Calculated properties

crystal  symmetry  theory  result
FeOCl-type titanium nitride iodide  -  rev-vdW-DF2  isolated-layer ionization energy IE (work function if metallic) 5.49 eV; vacuum potential step across an isolated monolayer 0.00 eV; calculated ΔE_g (free-standing 1L − bulk) 0.00 eV; isolated-layer net areal moment density m/A 0 μB per nm²
BiAsSe3  R3m  rev-vdW-DF2  isolated-layer ionization energy IE (work function if metallic) 5.91 eV; isolated-layer net areal moment density m/A 0 μB per nm²; calculated offset of the lowest direct gap above the band gap E_g in a free-standing single layer 0.44 eV; calculated ΔE_g (free-standing 1L − bulk) 0.46 eV
Th2IrCl2  P-3m1  r²SCAN+rVV10  isolated-layer ionization energy IE (work function if metallic) 4.31 eV; vacuum potential step across an isolated monolayer 0.00 eV; calculated ΔE_g (free-standing 1L − bulk) 0.00 eV; isolated-layer net areal moment density m/A 0 μB per nm²; energy of exfoliation 14.5 meV/Å^2
NaOs2O2Br6  Immm  rev-vdW-DF2  isolated-layer ionization energy IE (work function if metallic) 6.13 eV; isolated-layer net areal moment density m/A 0 μB per nm²; calculated ΔE_g (free-standing 1L − bulk) 0.00 eV; vacuum potential step across an isolated monolayer 0.00 eV